Calculated properties

At the HSE06 with spin–orbit coupling level, InBi$_3$O$_7$ [#20] shows an undoped electrical conductivity over relaxation time along the c axis at 300 K of 0.0037 ×10¹⁸ per Ω m s, an undoped electrical conductivity over relaxation time along the c axis at 600 K of 0.46 ×10¹⁸ per Ω m s and an undoped electrical conductivity over relaxation time along the c axis at 900 K of 2.6 ×10¹⁸ per Ω m s.
At the r²SCAN with spin–orbit coupling level, SnBa$_3$P$_3$ [#14] (remark: The undoped crystal's own electrons and holes change the coefficient by 10 μV/K or more up to 10¹⁸ per cm³ at 900 K, and the second set's often at heavier doping and lower temperature too. Those values hang on the gap, and on giving electrons and holes the same relaxation time. r2SCAN usually makes a gap too narrow. HSE06 gives these bands a gap of 1.37 eV) shows an electrical conductivity per relaxation time σ/τ of the undoped material at 600 K of 0.00030 ×10¹⁸ per Ω m s and an electrical conductivity per relaxation time σ/τ of the undoped material at 900 K of 0.015 ×10¹⁸ per Ω m s.
According to r²SCAN with spin–orbit coupling, RhScSi$_2$ [#62] (remark: The undoped crystal's own electrons and holes change the coefficient by 10 μV/K or more up to 10²¹ per cm³ at 300 K, up to 10²¹ at 600 K and up to 10²¹ at 900 K, and the second set's often at heavier doping and lower temperature too. Those values hang on the overlap, and on giving electrons and holes the same relaxation time. HSE06 gives these bands no gap) has an intrinsic electrical conductivity in the a direction divided by the relaxation time at 300 K of 100 ×10¹⁸ per Ω m s, an intrinsic electrical conductivity in the a direction divided by the relaxation time at 600 K of 97 ×10¹⁸ per Ω m s, an intrinsic electrical conductivity in the a direction divided by the relaxation time at 900 K of 92 ×10¹⁸ per Ω m s, an intrinsic b-axis conductivity normalised by the relaxation time τ at 300 K of 240 ×10¹⁸ per Ω m s, an intrinsic b-axis conductivity normalised by the relaxation time τ at 600 K of 240 ×10¹⁸ per Ω m s and an intrinsic b-axis conductivity normalised by the relaxation time τ at 900 K of 240 ×10¹⁸ per Ω m s.
At the r²SCAN with spin–orbit coupling level, iridarsenite (iridium diarsenide) (remark: The undoped crystal's own electrons and holes change the coefficient by 10 μV/K or more up to 10¹⁸ per cm³ at 900 K, and the second set's often at heavier doping and lower temperature too. Those values hang on the gap, and on giving electrons and holes the same relaxation time. r2SCAN usually makes a gap too narrow. HSE06 gives these bands a gap of 1.28 eV) shows a σ/τ (undoped, best-conducting axis, 600 K) of 0.0020 ×10¹⁸ per Ω m s, a σ/τ (undoped, best-conducting axis, 900 K) of 0.068 ×10¹⁸ per Ω m s, an electrical conductivity divided by relaxation time (undoped, second-best conducting axis, 600 K) of 0.0014 ×10¹⁸ per Ω m s, an electrical conductivity divided by relaxation time (undoped, second-best conducting axis, 900 K) of 0.052 ×10¹⁸ per Ω m s, an undoped σ/τ along the least conducting axis at 600 K of 0.0012 ×10¹⁸ per Ω m s and an undoped σ/τ along the least conducting axis at 900 K of 0.046 ×10¹⁸ per Ω m s.
According to HSE06 with spin–orbit coupling, Ga$_5$AgTe$_8$ [#5] has an electrical conductivity per relaxation time σ/τ of the undoped material at 300 K of 1.5e-05 ×10¹⁸ per Ω m s, an electrical conductivity per relaxation time σ/τ of the undoped material at 600 K of 0.011 ×10¹⁸ per Ω m s and an electrical conductivity per relaxation time σ/τ of the undoped material at 900 K of 0.14 ×10¹⁸ per Ω m s.
At the HSE06 with spin–orbit coupling level, cobalt diantimonide [#58] shows an undoped electrical conductivity over relaxation time along the c axis at 300 K of 720 ×10¹⁸ per Ω m s, an undoped electrical conductivity over relaxation time along the c axis at 600 K of 720 ×10¹⁸ per Ω m s and an undoped electrical conductivity over relaxation time along the c axis at 900 K of 730 ×10¹⁸ per Ω m s.
At the r²SCAN with spin–orbit coupling level, PdGeS [#29] (remark: The undoped crystal's own electrons and holes change the coefficient by 10 μV/K or more up to 10¹⁸ per cm³ at 300 K, up to 10¹⁹ at 600 K and up to 10²⁰ at 900 K, and the second set's often at heavier doping and lower temperature too. Those values, of which some even have their sign reversed, hang on the gap, and on giving electrons and holes the same relaxation time. r2SCAN usually makes a gap too narrow. HSE06 gives these bands a gap of 0.46 eV) shows an electrical conductivity per relaxation time σ/τ of the undoped material at 300 K of 0.018 ×10¹⁸ per Ω m s, an electrical conductivity per relaxation time σ/τ of the undoped material at 600 K of 0.66 ×10¹⁸ per Ω m s and an electrical conductivity per relaxation time σ/τ of the undoped material at 900 K of 2.8 ×10¹⁸ per Ω m s.
According to hybrid DFT (HSE06), SnCuSm [#186] has an electrical conductivity per relaxation time σ/τ of the undoped material at 300 K of 82 ×10¹⁸ per Ω m s, an electrical conductivity per relaxation time σ/τ of the undoped material at 600 K of 82 ×10¹⁸ per Ω m s and an electrical conductivity per relaxation time σ/τ of the undoped material at 900 K of 83 ×10¹⁸ per Ω m s.
At the r²SCAN with spin–orbit coupling level, Ag2HgSiTe3Se [Cm] (remark: The undoped crystal's own electrons and holes change the coefficient by 10 μV/K or more up to 10¹⁸ per cm³ at 600 K and up to 10¹⁹ at 900 K, and the second set's often at heavier doping and lower temperature too. Those values, of which some even have their sign reversed, hang on the gap, and on giving electrons and holes the same relaxation time. r2SCAN usually makes a gap too narrow. HSE06 gives these bands a gap of 0.83 eV) shows an electrical conductivity per relaxation time σ/τ of the undoped material at 300 K of 0.00020 ×10¹⁸ per Ω m s, an electrical conductivity per relaxation time σ/τ of the undoped material at 600 K of 0.048 ×10¹⁸ per Ω m s and an electrical conductivity per relaxation time σ/τ of the undoped material at 900 K of 0.43 ×10¹⁸ per Ω m s.
At the r²SCAN with spin–orbit coupling level, VAg$_5$O$_4$F$_2$ [#38] (remark: The undoped crystal's own electrons and holes change the coefficient by 10 μV/K or more up to 10¹⁹ per cm³ at 900 K, and the second set's often at heavier doping and lower temperature too. Those values hang on the gap, and on giving electrons and holes the same relaxation time. r2SCAN usually makes a gap too narrow. HSE06 gives these bands a gap of 1.97 eV) shows an intrinsic electrical conductivity in the a direction divided by the relaxation time at 600 K of 0.00080 ×10¹⁸ per Ω m s, an intrinsic electrical conductivity in the a direction divided by the relaxation time at 900 K of 0.032 ×10¹⁸ per Ω m s, an intrinsic b-axis conductivity normalised by the relaxation time τ at 600 K of 0.00042 ×10¹⁸ per Ω m s, an intrinsic b-axis conductivity normalised by the relaxation time τ at 900 K of 0.019 ×10¹⁸ per Ω m s, an undoped electrical conductivity over relaxation time along the c axis at 600 K of 0.00070 ×10¹⁸ per Ω m s and an undoped electrical conductivity over relaxation time along the c axis at 900 K of 0.029 ×10¹⁸ per Ω m s.
At the r²SCAN with spin–orbit coupling level, MoAl5 [P6322] (remark: The undoped crystal's own electrons and holes change the coefficient by 10 μV/K or more up to 10²¹ per cm³ at 300 K, up to 10²¹ at 600 K and up to 10²¹ at 900 K, and the second set's often at heavier doping and lower temperature too. Those values, of which some even have their sign reversed, hang on the overlap, and on giving electrons and holes the same relaxation time. HSE06 gives these bands no gap) shows an intrinsic electrical conductivity in the a direction divided by the relaxation time at 300 K of 310 ×10¹⁸ per Ω m s, an intrinsic electrical conductivity in the a direction divided by the relaxation time at 600 K of 310 ×10¹⁸ per Ω m s, an intrinsic electrical conductivity in the a direction divided by the relaxation time at 900 K of 310 ×10¹⁸ per Ω m s, an undoped electrical conductivity over relaxation time along the c axis at 300 K of 260 ×10¹⁸ per Ω m s, an undoped electrical conductivity over relaxation time along the c axis at 600 K of 260 ×10¹⁸ per Ω m s and an undoped electrical conductivity over relaxation time along the c axis at 900 K of 260 ×10¹⁸ per Ω m s.
At the r²SCAN with spin–orbit coupling level, Cu$_2$SrF$_8$ [#97] (remark: The holes are so heavy that they may hop rather than move in bands, which the calculation assumes) shows an electrical conductivity per relaxation time σ/τ of the undoped material at 900 K of 8e-05 ×10¹⁸ per Ω m s.
According to HSE06 with spin–orbit coupling, ZnSr$_2$SbP [#36] has an undoped electrical conductivity over relaxation time along the c axis at 300 K of 7.2e-06 ×10¹⁸ per Ω m s, an undoped electrical conductivity over relaxation time along the c axis at 600 K of 0.0083 ×10¹⁸ per Ω m s and an undoped electrical conductivity over relaxation time along the c axis at 900 K of 0.11 ×10¹⁸ per Ω m s.
According to r²SCAN with spin–orbit coupling, Ba$_3$Ge$_2$N$_2$ [#11] (remark: The undoped crystal's own electrons and holes change the coefficient by 10 μV/K or more up to 10²¹ per cm³ at 300 K, up to 10²¹ at 600 K and up to 10²¹ at 900 K, and the second set's often at heavier doping and lower temperature too. Those values, of which some even have their sign reversed, hang on the overlap, and on giving electrons and holes the same relaxation time. r2SCAN can close a real gap. HSE06 gives these bands no gap) has a σ/τ (undoped, best-conducting axis, 300 K) of 230 ×10¹⁸ per Ω m s, a σ/τ (undoped, best-conducting axis, 600 K) of 220 ×10¹⁸ per Ω m s, a σ/τ (undoped, best-conducting axis, 900 K) of 220 ×10¹⁸ per Ω m s, an electrical conductivity divided by relaxation time (undoped, second-best conducting axis, 300 K) of 8.2 ×10¹⁸ per Ω m s, an electrical conductivity divided by relaxation time (undoped, second-best conducting axis, 600 K) of 8.1 ×10¹⁸ per Ω m s and an electrical conductivity divided by relaxation time (undoped, second-best conducting axis, 900 K) of 8.0 ×10¹⁸ per Ω m s.
At the r²SCAN with spin–orbit coupling level, SrZnSbF [P4/nmm] (remark: The undoped crystal's own electrons and holes change the coefficient by 10 μV/K or more up to 10¹⁹ per cm³ at 300 K, up to 10²⁰ at 600 K and up to 10²⁰ at 900 K, and the second set's often at heavier doping and lower temperature too. Those values, of which some even have their sign reversed, hang on the gap, and on giving electrons and holes the same relaxation time. r2SCAN usually makes a gap too narrow. HSE06 gives these bands a gap of 0.35 eV) shows an intrinsic electrical conductivity in the a direction divided by the relaxation time at 300 K of 3.8 ×10¹⁸ per Ω m s, an intrinsic electrical conductivity in the a direction divided by the relaxation time at 600 K of 8.6 ×10¹⁸ per Ω m s, an intrinsic electrical conductivity in the a direction divided by the relaxation time at 900 K of 14 ×10¹⁸ per Ω m s, an undoped electrical conductivity over relaxation time along the c axis at 300 K of 0.031 ×10¹⁸ per Ω m s, an undoped electrical conductivity over relaxation time along the c axis at 600 K of 0.039 ×10¹⁸ per Ω m s and an undoped electrical conductivity over relaxation time along the c axis at 900 K of 0.045 ×10¹⁸ per Ω m s.
At the r²SCAN with spin–orbit coupling level, ordered Ga$_{0.2}$Al$_{0.8}$Sb [#44] (remark: The undoped crystal's own electrons and holes change the coefficient by 10 μV/K or more up to 10¹⁸ per cm³ at 900 K, and the second set's often at heavier doping and lower temperature too. Those values hang on the gap, and on giving electrons and holes the same relaxation time. r2SCAN usually makes a gap too narrow. HSE06 gives these bands a gap of 1.38 eV) shows an intrinsic electrical conductivity in the a direction divided by the relaxation time at 600 K of 0.00020 ×10¹⁸ per Ω m s, an intrinsic electrical conductivity in the a direction divided by the relaxation time at 900 K of 0.014 ×10¹⁸ per Ω m s, an intrinsic b-axis conductivity normalised by the relaxation time τ at 600 K of 0.00013 ×10¹⁸ per Ω m s, an intrinsic b-axis conductivity normalised by the relaxation time τ at 900 K of 0.0094 ×10¹⁸ per Ω m s, an undoped electrical conductivity over relaxation time along the c axis at 600 K of 0.00015 ×10¹⁸ per Ω m s and an undoped electrical conductivity over relaxation time along the c axis at 900 K of 0.011 ×10¹⁸ per Ω m s.